Calculated properties

* AsS2 [P-1, no. 2], electrons: HSE06 with spin–orbit coupling Seebeck coefficient at 900 K and a carrier concentration of 1e+18 cm⁻³ -745 μV K⁻¹, Seebeck coefficient at 900 K and a carrier concentration of 1e+19 cm⁻³ -546 μV K⁻¹, Seebeck coefficient at 900 K and a carrier concentration of 1e+20 cm⁻³ -349 μV K⁻¹, Seebeck coefficient at 900 K and a carrier concentration of 1e+21 cm⁻³ -162 μV K⁻¹
* lutetium orthovanadate [Cmcm, no. 63], holes: r²SCAN with spin–orbit coupling Seebeck coefficient at 900 K and a carrier concentration of 1e+18 cm⁻³ 835 μV K⁻¹, Seebeck coefficient at 900 K and a carrier concentration of 1e+19 cm⁻³ 637 μV K⁻¹, Seebeck coefficient at 900 K and a carrier concentration of 1e+20 cm⁻³ 438 μV K⁻¹, Seebeck coefficient at 900 K and a carrier concentration of 1e+21 cm⁻³ 240 μV K⁻¹
* KErS2 [R-3m, no. 166], holes: r²SCAN with spin–orbit coupling Seebeck coefficient at 900 K and a carrier concentration of 1e+18 cm⁻³ 703 μV K⁻¹, Seebeck coefficient at 900 K and a carrier concentration of 1e+19 cm⁻³ 505 μV K⁻¹, Seebeck coefficient at 900 K and a carrier concentration of 1e+20 cm⁻³ 312 μV K⁻¹, Seebeck coefficient at 900 K and a carrier concentration of 1e+21 cm⁻³ 149 μV K⁻¹
* SrHfTeO6 [P-31c, no. 163], electrons: HSE06 with spin–orbit coupling Seebeck coefficient at 900 K and a carrier concentration of 1e+18 cm⁻³ -614 μV K⁻¹, Seebeck coefficient at 900 K and a carrier concentration of 1e+19 cm⁻³ -416 μV K⁻¹, Seebeck coefficient at 900 K and a carrier concentration of 1e+20 cm⁻³ -229 μV K⁻¹, Seebeck coefficient at 900 K and a carrier concentration of 1e+21 cm⁻³ -81 μV K⁻¹
* Ag2CdGeTe4 [I-4, no. 82], electrons: r²SCAN with spin–orbit coupling (remark: The undoped crystal's own electrons and holes change the coefficient by 10 μV/K or more up to 10¹⁸ per cm³ at 600 K and up to 10¹⁹ at 900 K, and the second set's often at heavier doping and lower temperature too. Those values hang on the gap, and on giving electrons and holes the same relaxation time. r2SCAN usually makes a gap too narrow. HSE06 gives these bands a gap of 0.61 eV) Seebeck coefficient at 900 K and a carrier concentration of 1e+18 cm⁻³ -77 μV K⁻¹, Seebeck coefficient at 900 K and a carrier concentration of 1e+19 cm⁻³ -168 μV K⁻¹, Seebeck coefficient at 900 K and a carrier concentration of 1e+20 cm⁻³ -177 μV K⁻¹, Seebeck coefficient at 900 K and a carrier concentration of 1e+21 cm⁻³ -79 μV K⁻¹
* zirconium tritelluride [P21/m, no. 11], holes: HSE06 with spin–orbit coupling Seebeck coefficient at 900 K and a carrier concentration of 1e+18 cm⁻³ -52 μV K⁻¹, Seebeck coefficient at 900 K and a carrier concentration of 1e+19 cm⁻³ -52 μV K⁻¹, Seebeck coefficient at 900 K and a carrier concentration of 1e+20 cm⁻³ -54 μV K⁻¹, Seebeck coefficient at 900 K and a carrier concentration of 1e+21 cm⁻³ -68 μV K⁻¹
* Ca4MgAl2Si3O14 [P1, no. 1], electrons: HSE06 with spin–orbit coupling Seebeck coefficient at 900 K and a carrier concentration of 1e+18 cm⁻³ -540 μV K⁻¹, Seebeck coefficient at 900 K and a carrier concentration of 1e+19 cm⁻³ -343 μV K⁻¹, Seebeck coefficient at 900 K and a carrier concentration of 1e+20 cm⁻³ -160 μV K⁻¹
* santite (KB5O6(OH)4·2H2O), electrons: r²SCAN with spin–orbit coupling Seebeck coefficient at 900 K and a carrier concentration of 1e+18 cm⁻³ -570 μV K⁻¹, Seebeck coefficient at 900 K and a carrier concentration of 1e+19 cm⁻³ -372 μV K⁻¹, Seebeck coefficient at 900 K and a carrier concentration of 1e+20 cm⁻³ -185 μV K⁻¹